Calculated properties

According to DFT-HSE06, the silver cadmium gallium telluride AgCdGaTe$_3$ (space group Cm) has a volume of the conventional unit cell (Z = 2) of 389.3 Å³.
At the rVV10 level, C$_6$H$_{10}$BrNPbS$_2$ (space group P-1) shows a volume of the conventional unit cell of 498.1 Å³ and a number of atoms in the cell of 42.
According to DFT-HSE06, Laves phase Bi$_2$Rb has a volume of the conventional unit cell (24 atoms) of 894.2 Å³ and a volume per atom of 37.26 Å³.
At the DFT-HSE06 level, M'-TaYO$_4$ shows a volume of the conventional unit cell (Z = 2) of 147.1 Å³.